First-principles data

- BaRhBi₂ (space group Cmcm): r²SCAN maximum phonon frequency ω_max at the Gamma point (no NAC) 174 cm⁻¹, minimum optical vibrational frequency 31 cm⁻¹, root mean square phonon frequency ω_rms 98.2 cm⁻¹